Simulation summary

At the SevenNet-0 (machine-learned potential) level, Cd2MnNiS4 (P3m1) (1 + 1 superlattice) shows a G_VRH of 13.03 GPa, an isotropic Young's modulus in the Voigt–Reuss–Hill (VRH) scheme of 36.02 GPa, an elastic constant C11 of 67.54 GPa, an elastic constant C12 of 42.01 GPa, an elastic constant C13 of 36.27 GPa and an elastic constant C33 of 97.20 GPa. At the PET-OMat-S (machine-learned potential) level, Ni2PtPdCo2 (P3m1) (1 + 1 superlattice) shows an elastic constant C44 of 73.90 GPa.